SnCoDy in Pnma, #62
functional: DFT (PBEsol)
remark: 4f moments left out; the magnetic order is undecided
net magnetic moment: 0.00 μB per formula unit

GaCuFe in P6_3/mmc, #194
functional: r2SCAN meta-GGA
total spin moment: 0.00 μB/formula unit

MgFrSb in P4/nmm, #129
functional: r2SCAN meta-GGA
magnetic moment: 0.00 μB per formula unit

V3CaO8 in P2_1/m, #11
functional: r2SCAN meta-GGA
magnetic moment: 0.00 μB/formula unit

PdTbKO3 in C2/m, #12
functional: HSE06 hybrid DFT
remark: 4f moments left out
magnetic moment: 0.00 μB/formula unit

MnCsFrF5 in Pmmm, #47
functional: r2SCAN+rVV10
magnetic moment: 0.00 μB per formula unit

Ag3Ni2Rh in P4/mmm, #123
functional: HSE06 hybrid DFT
remark: another spin order may be lower
net moment per formula unit: 3.17 μB

ReV2LiO9 in P2, #3
functional: r2SCAN meta-GGA
total moment μ_tot: 0.00 μB per formula unit

LuBi2InO6 in R3
functional: r2SCAN+U
magnetic moment per formula unit: 0.00 μB

In3Ga3Al2As8 in I-43m
functional: r2SCAN+rVV10
magnetic moment: 0.00 μB per formula unit

RuPSe in P21/c
functional: DFT (PBEsol)
magnetic moment: 0.00 μB/formula unit

Pb2ZnRh4Fe in P4/mmm, #123
functional: vdW-DF-cx
remark: another spin order may be lower
magnetic moment: 3.94 μB per formula unit

Zn4Pd6Rh4CsAs4 in Cmmm, #65
functional: r2SCAN+rVV10
net moment per formula unit: 0.00 μB

Mn2BaN2 in Pnma, #62
functional: r2SCAN meta-GGA
total spin moment: 0.00 μB per formula unit

Zn10Si9P16Te4 in I-4, #82
functional: r2SCANh
magnetic moment: 0.00 μB per formula unit

Zn25CaS26 in R3, #146
functional: r2SCAN meta-GGA
net magnetic moment: 0.00 μB/formula unit

MnTaGe in P-62m, #189
functional: r2SCAN meta-GGA
total spin moment: 0.8 μB/formula unit

NbHSeS in P6_3mc, #186
functional: optB86b-vdW
magnetic moment: 0.00 μB/formula unit

LaCo5P3 in Cmcm
functional: r2SCAN meta-GGA
net magnetic moment: 3.22 μB/formula unit

BeMg2Si3P6 in I-42d, #122
functional: r2SCAN meta-GGA
magnetic moment: 0.00 μB per formula unit

Sm4SbSe3 in I4/mmm, #139
functional: HSE06 hybrid DFT
remark: doubtful: the cells may be in different spin or electronic states, so their differences needn't come from the stated change; another spin order may be lower
magnetic moment per formula unit: 22.90 μB

L12 TiCo3 in Pm-3m
functional: r2SCAN meta-GGA
remark: doubtful
magnetic moment per formula unit: 2.74 μB

Zn2VO4 in Fd-3m
functional: HSE06 hybrid DFT
remark: another spin order may be lower
total spin moment per formula unit: 1.00 μB

In2PdZr in Cmcm, #63
functional: r2SCAN meta-GGA
total spin moment per formula unit: 0.00 μB

Sr4TiOsO8 in Cmmm
functional: r2SCAN meta-GGA
magnetic moment per formula unit: 2.00 μB

Mg2Sc6N in Fm-3m, #225
functional: r2SCAN meta-GGA
total magnetic moment per formula unit: 0.00 μB

Nb2BiO6 in C2/m, #12
functional: r2SCAN meta-GGA
total moment μ_tot: 0.00 μB per formula unit

Fe7C3 in Pnma, #62
functional: revPBE+D3
net moment per formula unit: 11.73 μB

Pb2Mn3O9 in Cc, #9
functional: PBE+U
remark: another spin order may be lower
magnetic moment per formula unit: 7.0 μB

PdHf4H2 in I4/mmm, #139
functional: DFT (PBEsol)
total magnetic moment: 0.00 μB per formula unit

CoLaGe in Pnma, #62
functional: r2SCAN meta-GGA
net magnetic moment: 0.00 μB per formula unit

Mn3O4 in Pbam, #55
functional: r2SCAN+U
magnetic moment per formula unit: 0.00 μB